Calculated properties

rhombohedral Au1 Br4 I3 K8 (space group R-3m) was studied in r2SCAN+rVV10, where its volume of the conventional unit cell (hexagonal axes, 48 atoms) equals 1825 Å³ and its volume per atom equals 38.03 Å³. Within PBEsol, WPO4 (space group Amm2) (remark: doubtful: two programs disagree under PBEsol) is found to have a unit-cell volume of 186.3 Å³ and a number of atoms in the cell of 12. monoclinic C5 Nb2 Ti3 (space group C2/m) was studied in r²SCAN, where its volume of the unit cell equals 212.2 Å³, its number of formula units Z equals 2 and its volume per atom equals 10.61 Å³. orthorhombic Co3 Mn2 Ni3 (space group Pmm2) was studied in PBEsol, where its volume of the conventional unit cell (Z = 1) equals 83.22 Å³ and its volume per atom equals 10.40 Å³. monoclinic As1 F8 Sb1 (space group P2_1/m) was studied in r2SCAN+D4, where its conventional cell volume equals 288.2 Å³ and its number of formula units Z equals 2. Within r²SCAN, monoclinic B7 H29 Mg4 (space group C2) is found to have a cell volume V (80 atoms) of 1202 Å³ and a volume per atom of 15.03 Å³. Within LDA, tetragonal O8 Si3 Ti1 (space group P-4) is found to have a conventional cell volume (Z = 1) of 186.6 Å³ and a volume per atom of 15.55 Å³. Within PET-OMAD-S (machine-learned potential), Ti8Al2BiSb (space group P-1) is found to have a cell volume of 207.0 Å³ and a number of formula units Z of 1. tetragonal Cu2 Hg1 Sn1 Te4 (space group I-4) was studied in PBEsol, where its cell volume V (16 atoms) equals 470.7 Å³. Within PET-OMAD-S+D3(BJ) (machine-learned potential), ilmenite MgSnO3 is found to have a unit-cell volume (hexagonal axes, Z = 6) of 333.6 Å³. orthorhombic Ba2 In2 O5 (space group Ima2) was studied in PBE, where its cell volume (36 atoms) equals 638.6 Å³ and its volume per atom equals 17.74 Å³. Within r²SCAN, triclinic Li2 Mg1 O8 W2 (space group P-1) is found to have a cell volume of 135.5 Å³ and a number of formula units Z of 1.